## P1 Sb2 Sc5 (Pnma)
DFT-r2SCAN results
net magnetic moment μ: 0.00 Bohr magnetons per atom

## Ni1 O1 (Fm-3m)
DFT-r2SCAN results
remark: in its own antiferromagnetic order
net magnetic moment μ: 0.00 Bohr magnetons per atom

## Fe1 Os1 Y1 (P4_122)
DFT-r2SCAN results
net magnetic moment μ: 0.83 Bohr magnetons per atom

## Hf1 Mn1 (Pm-3m)
DFT-r2SCAN results
net magnetic moment μ: 1.19 Bohr magnetons per atom

## Be1 Cd1 S2 (Pna2_1)
r2SCAN+rVV10 results
net magnetic moment μ: 0.00 Bohr magnetons per atom

## Ni1 S1 Se1 (Imma)
r2SCAN+rVV10 results
net magnetic moment μ: 0.00 Bohr magnetons per atom

## MoFeIr2 (Pmmm)
AM05 results
remark: not the ground state
net magnetic moment μ: 0.58 Bohr magnetons per atom

## O2 Pu1 (I4_1/amd)
DFT-HSE06 results
net magnetic moment μ: 1.33 Bohr magnetons per atom